crystal, symmetry, method, absorptive part ε_2 of the interband dielectric function averaged from 800 to 2500 nm
orthorhombic La3Ni4In4, No. 71, r²SCAN, 37
tetragonal SrPtGe, No. 109, r²SCAN, 40
orthorhombic Ti3Ta2MoB4, No. 38, r²SCAN, 29
tetragonal MgZrHg2, No. 123, r²SCAN, 30